Calculated properties

In4Al2NSb5 in Pm was studied in HSE06 hybrid DFT, where its cell volume equals 349.8 Å³, its number of atoms in the cell equals 12 and its volume per atom equals 29.15 Å³.
Within r2SCAN meta-GGA, Bi5SiS4 in I4/m is found to have a unit-cell volume (Z = 2) of 529.9 Å³ and a volume per atom of 26.49 Å³.
K2BiScTe4 in #10 was studied in r2SCAN meta-GGA, where its volume of the conventional unit cell (8 atoms) equals 280.2 Å³ and its volume per atom equals 35.02 Å³.
Within r2SCAN meta-GGA, LaOS in C2/m is found to have a unit-cell volume of 234.6 Å³ and a number of atoms in the cell of 12.
Within r2SCAN+D3(BJ)-ATM, AlNbO4 in #30 is found to have a conventional cell volume of 120.4 Å³, a number of atoms in the cell of 12 and a volume per atom of 10.03 Å³.
Within HSE06 hybrid DFT, MgCd7SeTe7 in #25 is found to have a cell volume of 548.2 Å³, a number of formula units Z of 1 and a volume per atom of 34.26 Å³.
Within PET-OMAD-S (machine-learned potential), V2MoRu in #123 is found to have a volume of the unit cell (4 atoms) of 54.01 Å³ and a volume per atom of 13.50 Å³.
Within r2SCAN meta-GGA, CaIrSn2 in #63 is found to have a cell volume (16 atoms) of 357.2 Å³.
ilmenite-type LiNbO3 in R-3 was studied in CHGNet 0.3.0+D3(BJ) (machine-learned potential), where its volume of the unit cell (hexagonal axes) equals 333.3 Å³ and its number of formula units Z equals 6.
WSi in #65 was studied in LAK, where its conventional cell volume (Z = 2) equals 57.62 Å³ and its volume per atom equals 14.40 Å³.
SiGe in #187 was studied in Tersoff (force field), where its cell volume equals 85.12 Å³ and its number of formula units Z equals 2.
NpGa2 in P6/mmm was studied in DFT (PBEsol), where its cell volume equals 53.65 Å³, its number of formula units Z equals 1 and its volume per atom equals 17.88 Å³.
Within PET-MAD-S 1.6 (machine-learned potential), AgHg2InSeS3 in #8 is found to have a conventional cell volume (Z = 2) of 416.9 Å³.
BaCaNiSbO6 in #216 was studied in TPSS, where its volume of the unit cell equals 495.3 Å³ and its number of atoms in the cell equals 40.
CdClI in P21/m was studied in rVV10, where its volume of the conventional unit cell (Z = 2) equals 191.6 Å³.
Within DFT (PBE), KLaNb2O6 in #123 is found to have a volume of the unit cell of 133.4 Å³ and a number of formula units Z of 1.